crystal	space group	method	unit-cell volume (9 atoms) [Å³]
LiSrCuClF5	P1	SevenNet-0 (machine-learned potential)	133.6